1. Ti2GeSi (P21/m), dilute Y solute: r²SCAN (remark: it replaces Ti; with a chemical potential of -1.33 eV for the replaced atom) E_sol relative to the pure solute element -0.56 eV
2. RbBiSeS (R3m, rhombohedral): r2SCAN+rVV10 hull distance 22 meV per atom, atomisation energy per atom 3.19 eV per atom, mass density 5.60 g cm⁻³, spin-orbit-corrected formation energy per atom -0.822 eV per atom
3. As4Se3 (tetraarsenic triselenide) (R-3m, rhombohedral): r2SCAN + SOC (remark: The undoped crystal's own electrons and holes change the coefficient by 10 μV/K or more up to 10¹⁹ per cm³ at 300 K, up to 10²⁰ at 600 K and up to 10²⁰ at 900 K, and the second set's often at heavier doping and lower temperature too. Those values, of which some even have their sign reversed, hang on the gap, and on giving electrons and holes the same relaxation time. r2SCAN usually makes a gap too narrow. HSE06 gives these bands a gap of 0.14 eV) a-axis Seebeck coefficient αa (undoped, T = 300 K) -11 uV/K, a-axis Seebeck coefficient αa (undoped, T = 600 K) -29 uV/K, a-axis Seebeck coefficient αa (undoped, T = 900 K) -47 uV/K, undoped c-axis Seebeck coefficient at 300 K 64 uV/K, undoped c-axis Seebeck coefficient at 600 K -13 uV/K, undoped c-axis Seebeck coefficient at 900 K -48 uV/K
4. silicon clathrate IV, absolute temperature 300 K: r²SCAN median mean free path of heat carriers 650 nm, median phonon group velocity (heat-carrying modes) 4.5 km/s, median phonon lifetime (heat-carrying modes) 140 ps
5. Li2CoSiO4 (lithium cobalt silicate) (Pna21, orthorhombic), absolute temperature 300 K: r2SCAN+U 50% quantile of the κL-weighted phonon frequency distribution 69 cm⁻¹, 90% quantile of the κL-weighted phonon frequency distribution 119 cm⁻¹
6. TiCu2Al (Fm-3m), -3% uniaxial strain along [110]: SCAN computed band-gap energy 0.00 eV
7. LaAgAl4Ge2 (R-3m, rhombohedral): r²SCAN g(EF) 0.20 per eV per atom
8. Li2BaSe2 (I4/mmm, tetragonal): HSE06 with spin-orbit coupling offset of the lowest direct bandgap above the fundamental bandgap (HSE06 hybrid functional with spin–orbit interaction) 0.00 eV, spin–orbit lowering of the HSE06 gap Eg 0.07 eV
9. BaSrCa2Sb2O (I4mm, tetragonal): r²SCAN (remark: signs depend on the cell's orientation) nonlinear optical coefficient d31 13.3 pm/V, nonlinear optical coefficient d33 2.42 pm/V
10. NiPdF6 (R-3, rhombohedral): r2SCAN+U mh* (ab plane) 5.6 m0, effective mass of holes in the c direction 3.8 m0
11. Cu(001) on Sr-ended SrHfO3(101) (orthorhombic perovskite structure): r2SCAN+rVV10 with HSE06 band edges electron Schottky barrier 2.38 eV
12. Ti5Sn3 (P63/mcm), (0001) surface: r²SCAN WF 3.56 eV
13. AsPO2F6 (P-1): SG4 CBM effective mass 1.20 m0
14. Co2AgGa2 (P-3m1, trigonal): PET-OMat-S (machine-learned potential) frequency of the lowest Γ-point optical mode (negative values denote imaginary frequencies) 102.8 cm⁻¹
15. Na3CuNb2Sb2O12(001) (P-1, triclinic): r²SCAN cation-site H2O adsorption energy -0.64 eV, cation-site CO adsorption energy -0.21 eV, cation-site adsorption energy of CO relative to that of H2O 0.43 eV
16. HfTiTaNb (P4mm, tetragonal): r²SCAN N_5d(EF) of Hf in states/(eV·Hf atom) 0.92, N_3d(EF) of Ti in states/(eV·Ti atom) 1.02, N_5d(EF) of Ta in states/(eV·Ta atom) 1.02, N_4d(EF) of Nb in states/(eV·Nb atom) 0.83